Crystal  Symmetry  System  Functional  Remark  Result
orthorhombic Mo3CoB3  Cmcm, no. 63  -  r²SCAN+DMFT at 600 K with a fixed double counting  -  magnetic-ion character at the poorer band edge in DMFT, set to 0 if gapless or if a wide band determines the gap 0.00 %
orthorhombic BaMgF4  Cmc2_1, no. 36  -  r²SCAN, quasi-harmonic to first order  -  r²SCAN orientation-averaged coefficient of linear thermal expansion at 300 K 17.4 10⁻⁶/K; r²SCAN mean coefficient of linear thermal expansion (CLTE) between 300 and 1000 K 19.1 10⁻⁶/K; Grüneisen γ (300 K, r²SCAN) 1.20; constant-volume thermal pressure coefficient at 300 K from the r2SCAN functional 2.95 MPa/K
tetragonal KNaLaNbO5  P4/nmm, no. 129  Mg_Na defect, optimal growth conditions for forming the defect  r²SCAN with HSE06 band edges  further charges may be stable  charge-state +1 formation energy (E_F at the VB maximum) -3.40 eV; charge-state 0 formation energy (E_F at the VB maximum) 0.62 eV
rhombohedral AgInSeS  R3m, no. 160  m/n superlattice, m = 1, n = 1  PET-OMat-S (machine-learned potential)  -  ΔE_f -0.34 eV per atom
tetragonal MgMnSe2  P4/nmm, no. 129  m/n superlattice, m = 2, n = 2  PBEsol  not the ground state  computed band gap 0.00 eV
tetragonal LiSr2RuO6  I4/m, no. 87  -  PBEsol  doubtful  elastic tensor component C44 28.21 GPa; Poisson's ratio (Voigt–Reuss–Hill average) 0.331; longitudinal sound speed in the polycrystalline material 5.215 km/s; aggregate shear-wave velocity V_S 2.623 km/s; Debye temperature (elastic) 386.1 K
hexagonal Pd2Si  P-62m, no. 189  -  r2SCAN  -  modulus of rigidity 54 GPa; Young's modulus E 147 GPa
TiB/Ge(001) contact  -  -  r²SCAN with HSE06 band edges  this method failed its lab check  electron injection barrier 0.47 eV; hole injection barrier 0.19 eV
monoclinic CaSnV2O8  C2/m, no. 12  -  r2SCAN  -  rms atomic displacement of calcium per Cartesian direction at 298 K 0.111 Å; rms atomic displacement of tin per Cartesian direction at 298 K 0.076 Å; rms atomic displacement of vanadium per Cartesian direction at 298 K 0.079 Å; rms atomic displacement of oxygen per Cartesian direction at 298 K 0.105 Å
tetragonal Sr3Cu2Fe2O5S2 (001)  I4/mmm, no. 139  top layer a half-occupied layer of Cu, then S, from the bulk band edges  r2SCAN  -  E_vac − E_CBM 4.14 eV
C12H17NO3  P-1  -  r²SCAN+rVV10  -  energy above the ground-state hull 190 meV per atom; atomization energy per atom 4.64 eV per atom; crystallographic density D_x 1.29 g/cc
Sc2FeAl4Si2  I4/mmm  -  r2SCAN  metallic, and in good metals electrons carry most of the heat  Pugh's ratio B/G 1.59; longitudinal speed of sound 7.42 km/s; shear-wave speed c_s 4.33 km/s; average sound velocity 4.81 km/s; characteristic Debye temperature Θ 561 K; minimum lattice contribution to the thermal conductivity 1.4 W/(m K)
glassy Ta–O (28.6 at.% Ta and 71.4 at.% O)  -  O_i defect  HSE06  this method missed its lab check; a learned potential made the glass; only 3 of 6 sites gave a value  1σ site-to-site variation in the vertical trap level above E_V, charge state change 0 to +1 0.25 eV
tetragonal ScTa2Ru3  P4/mmm, no. 123  -  PBEsol  -  min. optical phonon freq. at Γ (imag. as negative) 80.00 cm^-1; basal-plane ρ_e-ph at 300 K 41.64 μΩ-cm; phonon-induced electrical resistivity in the c direction at 300 K 80.43 μΩ-cm; EPC constant λ 0.690; electron mean free path λ (300 K) 4.972 nm
rhombohedral Cs3Rb2AuBi2  R-3m, no. 166  -  r2SCAN  -  arithmetic mean of the Voigt and Reuss shear moduli 6.19 GPa; isotropic Young's modulus in the Voigt–Reuss–Hill (VRH) scheme 16.19 GPa; elastic tensor component C11 26.57 GPa; elastic tensor component C12 10.75 GPa; elastic tensor component C13 4.32 GPa; elastic tensor component C33 34.04 GPa
YWN2  Pnma  (112) surface, ending in N over N and YW  r2SCAN  -  directionally averaged tensile surface stress 2.0 N/m
Li2ZnGeO4  Pmn21  -  PBEsol  -  orientation-averaged dn/dp 1.33 10⁻³ per GPa; maximum stress-optic constant C 3.68 per TPa; maximum M_2 (longitudinal acoustic mode) 0.60 10⁻¹⁵ s³/kg; maximum n⁷p²/(ρv) for Brillouin scattering 25.2 10⁻⁹ m² s/kg
FeCo4Zn2Sn  P4/mmm  -  r2SCAN  doubtful  local orbital moment on the most magnetic species 0.047 Bohr magnetons
FeScO3  P63cm  -  r²SCAN+U  -  crystallographic density D_x 4.44 g/cc; energy relative to competing phases 23 meV per atom
hexagonal Ca3PtIn3Si2  P-62m, no. 189  -  r2SCAN  -  absorption cross section per unit volume of a small sphere in water from 400 to 700 nm 15 μm²/μm³; absorption cross section per unit volume of a small sphere in water from 700 to 1350 nm 3.6 μm²/μm³
monoclinic CuSeO4  C2/c, no. 15  -  r2SCAN  -  magnetic moment 0.17 μB per atom
hexagonal LaHBr2  P6_3/mmc, no. 194  for T = 600 K  r²SCAN+rVV10  -  median phonon group velocity (heat-carrying modes, minimum-κ direction) 1.2 km/s; median lifetime of heat-carrying phonons along the direction of lowest thermal conductivity 19 ps
cubic Nb4Fe2C  Fd-3m, no. 227  -  r2SCAN  -  DOS at E_F 0.63 per eV per atom
In4AlP3As2  Imm2  -  HSE06  -  strong-absorption onset (α = 10 μm⁻¹) 2.547 eV; R(589 nm) 30.98 %; RI at 589 nm 3.494; optical constant k at λ = 589 nm 0.233; RI at 193 nm 1.634; optical constant k at λ = 193 nm 2.645
trigonal V4CN  P-3m1, no. 164  cell parameters taken from Ta4CN  r2SCAN  -  mean distance to the closest neighbouring atom 2.085 Å; average nearest-neighbor distance at the 3-coordinate V site 2.085 Å
orthorhombic CaLa2PtAl3Ge2  Amm2, no. 38  -  r2SCAN  -  ε_2^inter(0.5 eV) 17; ε_2^inter(0.75 eV) 8.8; ε_2^inter(1 eV) 16; ε_2^inter(1.25 eV) 23; ε_2^inter(1.5 eV) 25; ε_2^inter(2 eV) 24
monoclinic Na3WN3  Cc, no. 9  -  HSE06  -  computed E_g^dir 2.85 eV
orthorhombic CsBaZnF6  Imma, no. 74  -  r2SCAN  -  shortest Zn–F bond length 1.87 Å; shortest Ba–F bond length 2.50 Å; shortest Cs–F bond length 2.83 Å
Sc3NiRh  P21/m  -  r2SCAN  -  stiffness coefficient c46 2.9 GPa
monoclinic Zr6C5  C2/m, no. 12  cell parameters taken from Ti6C5  optB86b-vdW  -  computed band gap 0.00 eV
orthorhombic GeTaS3 (101)  Pnma, no. 62  top layer Ge, then S and S  r²SCAN+rVV10  -  work function Φ 4.76 eV
film of I-42d MgGeP2(110) on I-42d MgSiAs2(110)  -  -  HSE06  not checked against measurements  valence band offset E_v(film) − E_v(substrate) -0.37 eV; conduction band offset E_c(film) − E_c(substrate) -0.04 eV